Calculated properties

According to r2SCAN+rVV10, TlCuTeSe3 [Cmcm] has a DOS at the Fermi level (SOC included) of 0.33 per eV per atom.
According to rVV10, SnBiSe3 [R-3] has a shear modulus (VRH average) of 13.95 GPa, an E_VRH of 36.36 GPa, a C11 of 66.17 GPa, a C12 of 23.41 GPa, a C13 of 18.80 GPa and a C33 of 36.41 GPa.
According to PBEsol+DMFT, Heusler MnCo2Ge has a largest local d moment surviving at long times in the paramagnet of 3.404 μB and a maximum equal-time d-shell moment of 3.582 μB.
According to PET-OMat-S (machine-learned potential), TiIr7 [Fm-3m] has a cell volume per atom of 14.5 Å³ per atom.